We ran DFT-r2SCAN on Ag2 Al1 Au1 in I4/mmm and found that its volume of the conventional unit cell is 133.0 Å³ and its number of atoms in the cell is 8.
When Be1 Mg1 Pb4 S6 in Cm is calculated with DFT-r2SCAN, the unit cell volume is 617.5 Å³ and the number of formula units Z is 2.
When K1 La1 O6 Sn2 in P4/mmm is calculated with DFT-PBEsol, the unit cell volume (10 atoms) is 133.8 Å³ and the volume per atom is 13.38 Å³.
When BaAl2C2 in P-3m1 is calculated with DFT (LDA), the cell volume V (Z = 1) is 73.88 Å³.
When zinc-blende GaP in F-43m is calculated with RPBE+D3, the cell volume is 168.5 Å³, the number of formula units Z is 4 and the volume per atom is 21.06 Å³.
When InGa3TeSeS2 in P3m1 is calculated with PET-OMAD-S+D3(BJ) (machine-learned potential), the unit cell volume is 189.8 Å³ and the number of formula units Z is 1.
We ran OFR2 on Pt1 Sb2 Sr1 in Cmmm and found that its volume of the unit cell is 214.1 Å³ and its number of formula units Z is 2.
We ran DFT-r2SCAN on Ag7 Au1 In1 Sn1 in Pm and found that its volume of the conventional unit cell is 189.1 Å³ and its number of formula units Z is 1.
When Ba1 Te2 Tl2 in R-3m is calculated with optB88-vdW, the unit cell volume (hexagonal axes) is 591.1 Å³ and the number of atoms in the cell is 15.
When CsPaOBr4 in C2/m is calculated with r2SCAN+rVV10, the volume of the conventional unit cell is 452.1 Å³ and the number of formula units Z is 2.
We ran PET-OMat-S (machine-learned potential) on H1 I2 K1 in I4/mcm and found that its cell volume is 592.9 Å³, its number of formula units Z is 4 and its volume per atom is 37.05 Å³.
When Co3 Cu1 Ni2 in Amm2 is calculated with PET-OMat-S (machine-learned potential), the cell volume V (12 atoms) is 131.7 Å³ and the volume per atom is 10.97 Å³.
We ran r2SCAN+rVV10 on Ba4 S3 Se1 in Cmmm and found that its conventional cell volume is 535.8 Å³ and its number of formula units Z is 2.
We ran PET-OMAD-S+D3(BJ) (machine-learned potential) on CS2 in R-3c and found that its unit cell volume (hexagonal axes) is 1672 Å³, its number of formula units Z is 24 and its volume per atom is 23.22 Å³.
We ran r2SCAN+rVV10 on RbPrHgSe3 in Cmcm and found that its conventional cell volume (24 atoms) is 739.0 Å³.
We ran DFT-r2SCAN on Co3 Mn1 in P63/mmc and found that its volume of the unit cell is 92.71 Å³, its number of formula units Z is 2 and its volume per atom is 11.59 Å³.